Computed values

Formula, Space group, Theory, Remark, Result
As₂BiLa₃, P-3m1, optB88-vdW, -, volume of the unit cell (Z = 1) 193.0 Å³; volume per atom 32.17 Å³
Hf₂S₈SnTa, P3m1, rVV10, -, volume of the unit cell (12 atoms) 266.7 Å³
SiY₂Zn, C2/m, vdW-DF3-opt1, -, volume of the unit cell 169.4 Å³; number of formula units Z 2
half-Heusler BiLuNi, -, PBE+U, -, volume of the unit cell (12 atoms) 258.1 Å³
Mo₂Pt₂W, I4mm, r2SCAN, -, volume of the unit cell (10 atoms) 156.2 Å³; volume per atom 15.62 Å³
Mo₂PtTi₂, I4/mmm, r2SCAN, -, volume of the unit cell (10 atoms) 156.0 Å³; volume per atom 15.60 Å³
ClLuO₃Se, Pnma, PBEsol, -, volume of the unit cell (24 atoms) 418.2 Å³
Tl2MgZnH6, Fm-3m, PBEsol, -, volume of the unit cell 476.9 Å³; number of formula units Z 4; volume per atom 11.92 Å³
YMn4In, F-43m, r2SCAN, -, volume of the unit cell (24 atoms) 440.4 Å³
CoFeSc₄Si₄, Cm, r2SCAN, -, volume of the unit cell (Z = 2) 324.4 Å³; volume per atom 16.22 Å³
CuMnSi₂, P2₁, PBEsol, -, volume of the unit cell (Z = 2) 91.93 Å³
HLu₂NbO₆, P-1, r2SCAN, -, volume of the unit cell 892.8 Å³; number of formula units Z 8
NiSn₂, P-3m1, PBE, -, volume of the unit cell (Z = 1) 65.03 Å³
CaYZn2Ge2, P-3m1, PBEsol, -, volume of the unit cell 122.5 Å³; number of atoms in the cell 6
Hf2OsZn, P21/m, r2SCAN, -, volume of the unit cell 143.9 Å³; number of formula units Z 2
Cs2LiInBr6, P4/mmm, MACE-MPA-0 (machine-learned potential), -, volume of the unit cell 377.5 Å³; number of formula units Z 1
Ba5Nb5O14, P2/m, r2SCAN, -, volume of the unit cell (24 atoms) 344.4 Å³
Ga5AlP6, P3m1, PET-MAD-S 1.6 (machine-learned potential), -, volume of the unit cell 243.2 Å³; number of formula units Z 1; volume per atom 20.27 Å³
CuGaZr, P-6m2, r2SCAN, -, volume of the unit cell (6 atoms) 99.06 Å³
ErGaRh, Pnma, PBE, -, volume of the unit cell (12 atoms) 225.1 Å³; volume per atom 18.76 Å³
AgAsGa₂Te₂, I-4m2, PBEsol, -, volume of the unit cell 328.3 Å³; number of formula units Z 2
B₄Co₅Fe₃, Amm2, PBE, -, volume of the unit cell (24 atoms) 211.6 Å³
TaCr2, I41/amd, r2SCAN, -, volume of the unit cell 163.1 Å³; number of atoms in the cell 12
Ge₆MoSi₂Ti₂W, C2, GAM, doubtful: it relaxed to a cell whose proportions differ from the given one's by over 8%, volume of the unit cell 340.8 Å³; number of formula units Z 2